IrGe<sub>2</sub> [#225] was studied in r2SCAN, where its N(E<sub>F</sub>) including spin-orbit coupling equals 0.40 per eV per atom.

La<sub>2</sub>Ni<sub>4</sub>Ge<sub>3</sub>P [#99] was studied in r2SCAN, where its shear modulus equals 55.5 GPa, its modulus of elasticity equals 143 GPa, its transverse contraction ratio equals 0.29, its mass density equals 7.51 g/cc, its bulk modulus B equals 113 GPa and its universal anisotropy index A^U equals 0.26.

Within HSE06, ScNbZr<sub>2</sub>Ti<sub>4</sub>As<sub>4</sub> [#38] is found to have a D(E) averaged from about 0.4 eV below to about 0.4 eV above E<sub>F</sub> of 0.435 states/eV per atom.

Within SevenNet-l3i5 (machine-learned potential), BaMgSe<sub>2</sub> [#63] is found to have a lowest Γ-point phonon frequency excluding acoustic modes (imaginary reported as negative) of -35.34 cm^-1.